| Crystal | Space group | Theory | Calculated energy gap [eV] |
|---|---|---|---|
| Sr3GeO | Pnma | HSE | 0.75 |